Simulation summary

Crystal & Space group & System & Functional & Remark & Result \\
\hline
Ba₅Si₂N₆ & P2₁2₁2₁, No. 19 & La_{Ba}, site 4a at 0.09 0.63 0.01, in equilibrium with the phases into which the crystal would decompose & r2SCAN with HSE06 band edges & further charges may be stable & formation energy with Fermi level at valence band top (charge +1) -1.27 eV; formation energy with Fermi level at valence band top (charge -1) 3.48 eV \\
BiNi2GaO6 & R3 & - & r²SCAN & - & bulk modulus 168 GPa \\
V₂CoIrSi₂ & P4̄m2, No. 115 & - & HSE & - & calculated band gap 1.23 eV \\
Y₄GeBi₂ & I4̄2d, No. 122 & - & r2SCAN+rVV10 & - & states at the Fermi level per eV per atom of its element (Y 4d) 0.51; states at the Fermi level per eV per atom of its element (Ge 4s) 0.003; states at the Fermi level per eV per atom of its element (Ge 4p) 0.079; states at the Fermi level per eV per atom of its element (Bi 6s) 0.006; states at the Fermi level per eV per atom of its element (Bi 6p) 0.065 \\